First-principles data

Crystal	Space group	Functional	Remark	Result
calcium scandium silicate garnet	-	DFT-r2SCAN	-	cell volume (Z = 8) 1835 Å³
Li2ZnHfO4	P2/c	DFT-r2SCAN	-	cell volume 158.4 Å³; number of formula units Z 2
Y2Pt4Ga5	Fmmm	DFT-r2SCAN	-	cell volume (44 atoms) 799.9 Å³
Pb2SiO4	Pnma	MACE-MPA-0 (machine-learned potential)	-	cell volume (Z = 4) 457.6 Å³
PaB6	Pm-3m	DFT-r2SCAN	-	cell volume 67.06 Å³; number of atoms in the cell 7; volume per atom 9.580 Å³
CdB2C8N8	P-3m1	rev-vdW-DF2	-	cell volume 310.1 Å³; number of atoms in the cell 19
HfVN2	I41/amd	SevenNet-0 (machine-learned potential)	not the ground state	cell volume 168.0 Å³; number of formula units Z 4
NiRu	R-3m	PET-OMat-S (machine-learned potential)	-	cell volume (hexagonal axes) 74.77 Å³; number of formula units Z 3
MgZnO2	P-6m2	DFT-PBEsol	-	cell volume 44.77 Å³; number of atoms in the cell 4
TiWN	P3m1	DFT-PBEsol	-	cell volume (3 atoms) 35.83 Å³; volume per atom 11.94 Å³
Ba3LuCrO6	R-3c	PBE+U	-	cell volume (hexagonal axes) 1065 Å³; number of formula units Z 6; volume per atom 16.13 Å³
ordered In0.5Al0.5As	P3m1	PET-OMAD-S (machine-learned potential)	-	cell volume 101.8 Å³; number of atoms in the cell 4
Sr2Mg2As3	C2/m	DFT-r2SCAN	-	cell volume (Z = 4) 728.8 Å³
Y4Pt4GaSn	P4/m	DFT-PBEsol	-	cell volume 209.5 Å³; number of formula units Z 1
Tl3Sc5O12	Pm	DFT-r2SCAN	-	cell volume 242.0 Å³; number of formula units Z 1
AgCuSn	I4/mmm	DFT-PBEsol	-	cell volume 214.1 Å³; number of formula units Z 4; volume per atom 17.84 Å³
CsNdS2	P63/mmc	PET-OMat-S (machine-learned potential)	-	cell volume (Z = 2) 252.9 Å³
Re3Pt4	P63/m	DFT-r2SCAN	-	cell volume (14 atoms) 209.2 Å³; volume per atom 14.94 Å³
Sn3Si4C5	P3m1	DFT-r2SCAN	-	cell volume (Z = 1) 187.2 Å³
L21 NdCu2In	-	PET-OMat-S (machine-learned potential)	-	cell volume 309.0 Å³; number of atoms in the cell 16
Mg2Co2Sn	P4/mbm	SevenNet-l3i5 (machine-learned potential)	-	cell volume (10 atoms) 164.4 Å³
fresnoite-type Rb2V3O8	-	r2SCAN+U	-	cell volume 444.3 Å³; number of formula units Z 2
NaLiSn4As4	P2/m	DFT-r2SCAN	-	cell volume 250.8 Å³; number of formula units Z 1; volume per atom 25.08 Å³
NiAlTaO6	P2/c	r2SCAN+U	-	cell volume (Z = 2) 182.5 Å³
W2CSi	P-6m2	PET-MAD-S 1.6 (machine-learned potential)	-	cell volume 50.00 Å³; number of formula units Z 1
half-Heusler MnPtSb	-	PET-OMat-S (machine-learned potential)	-	cell volume (12 atoms) 241.7 Å³; volume per atom 20.14 Å³
HfWB2	Amm2	rev-vdW-DF2	-	cell volume 91.11 Å³; number of atoms in the cell 8
Cu2NbAs2	P-3m1	DFT-HSE06	-	cell volume (Z = 1) 81.36 Å³
Co2CuAuIn3Al3	Pm	revPBE	-	cell volume (Z = 1) 180.1 Å³
Ba2Pb(OH)6	R-3	r2SCAN+rVV10	-	cell volume (hexagonal axes) 542.2 Å³; number of formula units Z 3
Ag2LuGaSe4	I-4	DFT-PBEsol	-	cell volume 419.9 Å³; number of formula units Z 2
Ti4AgZn	P4/mmm	r2SCAN+D3(BJ)	-	cell volume (6 atoms) 97.31 Å³